Computed values

HSE06 run on HoNi2B2C (I4/mmm) finished: calculated bandgap = 0.0 eV [observed: band gap 0 eV (a metal, no gap)]
r2SCAN run on Sr4Pt5 (No. 64) finished: calculated bandgap = 0.0 eV